Calculations on CaMgAu4Zn2 in R-3m with r²SCAN yield a product of resistivity and electron mean free path along the least favourable axis of 19.9 ×10⁻¹⁶ Ω m².
With r2SCAN+rVV10 with HSE06 band edges, we obtain for F_Te in Sr3TeS2 in Immm a (+1/0) CTL above the VBM of 2.25 eV and a (+1/0) CTL below the CBM of 0.40 eV.
With r²SCAN, we obtain for La9In2Sn in P4/mmm a logarithmic derivative of the magnetic moment with respect to volume of 9.21 and a bulk modulus (K) of 38.5 GPa.
Calculations on MgZr2Pd3 in P4/mmm with r²SCAN yield a partial DOS of Zr 4d states at EF per eV and Zr atom of 1.26 and a partial DOS of Pd 4d states at EF per eV and Pd atom of 0.23.